Computed values

Ba3Ru2O7 (I4/mmm, #139) by HSE -> computed energy band gap 0.00 eV
YbAl3CmO7 (Cmm2) by HSE -> computed energy band gap 1.15 eV
TaNb2 (I4/mmm), (001) surface, 14.8 Å film by MS-PBEl -> computed energy band gap 0.00 eV
NaNbO(P2O7) (P21/c) by HSE -> computed energy band gap 5.11 eV